Calculated properties

| compound | space group | case | theory | remark | result |
|---|---|---|---|---|---|
| TaRhCo4 | F-43m | - | r2SCAN | doubtful | atomic volume 12.3 Å³ per atom |
| Cs3MnO3 | P-1 | (011) surface, ending in Cs over Cs and Cs | r2SCAN+U | The ionisation energy lies outside the usual range, so it may be wrong | site-projected magnetic moment of the outermost Mn atoms 3.15 μ_B |
| tetragonal NNb | I41md, #109 | - | r2SCAN | signs depend on the cell's orientation | linear electro-optic coefficient r51 -1.69 pm/V; linear electro-optic coefficient r13 -1.55 pm/V; linear electro-optic coefficient r33 -0.91 pm/V |
| orthorhombic AlLa3Sn2Y3Zn3 | Imm2, #44 | - | r2SCAN | - | softest optical mode frequency at q = 0 (negative if unstable) 39.12 cm^-1 |
| trigonal CdHgS2 | P3m1, #156 | - | LDA | - | ΔEf -0.47 eV atom⁻¹ |
| K5V3Cl12 | P-62m | - | r2SCAN+U+rVV10 | - | Bader partial charge averaged over K sites 0.85 e; Bader partial charge averaged over V sites 1.59 e; Bader partial charge averaged over Cl sites -0.75 e |
| tetragonal CrRhTi2 | P4/mmm, #123 | - | r2SCAN | - | elastic stiffness C11 254 GPa; elastic stiffness C12 137 GPa; elastic stiffness C13 110 GPa; elastic stiffness C33 289 GPa; elastic stiffness C44 69.9 GPa; elastic stiffness C66 110 GPa |
| cubic Co2Pd | Fd-3m, #227 | - | r2SCAN | - | ħω_p (intraband, unscreened) 6.44 eV; ħω of the lowest plasmon 8.56 eV; LSPR quality factor −ε′/ε″ (λ = 633 nm) 0.03; solar-weighted absorptance of an optically thick sample 34 %; visible light transmittance of a 10 nm film 18 %; average interband ε₂ between 800 and 2500 nm 26 |
| orthorhombic AgOSY | Pcca, #54 | - | r2SCAN | - | energy above the convex hull 52 meV atom⁻¹; E_coh 5.39 eV atom⁻¹; crystal density 5.86 g cm⁻³ |
| orthorhombic CaMg5Sn6 | Immm, #71 | - | r2SCAN | - | CIELAB lightness L* 86; CIE a* 0.00; b* 2; chroma (C*ab) 2 |
| BaRuF5 | P212121 | - | HSE06 | - | computed smallest direct gap 2.72 eV |
| hexagonal Al5Mn | P-62m, #189 | (0001) in-plane biaxial strain of +1% | r2SCAN | - | softest optical mode frequency at q = 0 (negative if unstable) 182.4 cm^-1 |
| monoclinic CClGdN2 | P21/m, #11 | - | r2SCAN | - | ⟨μ_spin(Gd)⟩ including induced moments 7 μ_B |
| tetragonal Hf12In3Mg | P4/mmm, #123 | - | r2SCAN | - | ρ × λ (worst axis) 21.6 ×10⁻¹⁶ Ω m² |
| Lu3Ni on amorphous ZrO2 | - | - | r2SCAN with HSE06 band edges | a learned potential made the glass; doubtful | Schottky barrier height for holes 4.32 eV |
| BaAu2Si | Pmmn | - | mBEEF | - | DOS near EF (about ±0.2 eV) 0.509 states/eV per atom |
| wurtzite BeO | - | La diffusing interstitially, q = +3 | HSE06 | - | E_mig for 3D diffusion 2.95 eV |
| monoclinic C12H8Cl2FeN4 (010) | P21/c, #14 | terminated by N over H, CH, N and C, from the bulk band edges | HSE06 | - | surface ionization energy 5.95 eV |
| cubic Ba4GeP4 | P-43n, #218 | temp. 600 K | r2SCAN+rVV10 | - | cubic force at classical thermal amplitudes (% of harmonic) 29; percentage contribution of four-phonon processes to the scattering of heat-carrying phonons 9; off-diagonal contribution to lattice thermal conductivity in percent 22 |
| tetragonal Al2MoNi | P4/mmm, #123 | - | MS2 | - | DOS near EF (about ±0.2 eV) 0.361 states/eV per atom; average Fermi velocity 3.515 10⁵ m/s |
| tetragonal PdTiZr | P4/nmm, #129 | - | MACE-MPA-0 (machine-learned potential) | - | softest optical mode frequency at q = 0 (negative if unstable) 73.62 cm^-1 |
| tetragonal InMg5Ru4 | P4/mmm, #123 | - | PBEsol | - | elastic tensor component C33 101.8 GPa; elastic tensor component C44 65.21 GPa; νH 0.304 |
| FeSbS | P21/c | - | r2SCAN | - | first-step mass loss due to S release 15.3 % |
| hexagonal GaHfRh (10-10) | P-62m, #189 | terminated by GaHfRh over Ga | r2SCAN | - | electron work function 4.44 eV |
| La4PtZn3 | P4/mmm | - | r2SCAN | - | shortest La–Pt distance 3.16 Å; shortest La–Zn distance 3.22 Å |
| trigonal AsBiGaO6 | P-31c, #163 | - | r2SCAN | - | elastic stiffness C11 316 GPa; elastic stiffness C12 132 GPa; elastic stiffness C13 104 GPa; elastic stiffness C33 226 GPa; elastic stiffness C44 95.7 GPa; elastic stiffness C15 24.7 GPa |
| o-HfO2 | Pca21, #29 | Ir replacing Hf | r2SCAN with HSE06 band edges | further charges may be stable | unpaired electron count at charge +3 2; unpaired electron count at charge 0 1; unpaired electron count at charge -1 0.00; unpaired electron count at charge -3 0.00 |
| monoclinic AuPd8Te2 | C2/m, #12 | - | r2SCAN | - | ħω_p (intraband, unscreened) 3.86 eV; smallest principal Drude plasma energy ħω_p 3.36 eV; LSPR quality factor −ε′/ε″ (λ = 633 nm) 0.36; solar-weighted absorptance of an optically thick sample 36 %; visible light transmittance of a 10 nm film 24 %; spectral width of the indefinite-permittivity range 0.00 eV |
| hexagonal FeS6Ta3 (10-10) | P6322, #182 | terminated by FeTa2S4 over FeTa2S4 | r2SCAN | - | electron work function 4.43 eV |
| rhombohedral KS2Y | R-3m, #166 | temp. 300 K | r2SCAN+rVV10 | - | phonon frequency below which 50% of the heat is carried 79 cm^-1; phonon frequency below which 90% of the heat is carried 153 cm^-1 |
| CaLaRu2Ge2 | P4mm | - | r2SCAN | - | ΔEf -0.68 eV atom⁻¹ |
| tetragonal HgTi | P4/nmm, #129 | - | RPA@PBEsol | doubtful: it includes the strain energy of another functional's geometry | ΔEf -0.07 eV atom⁻¹ |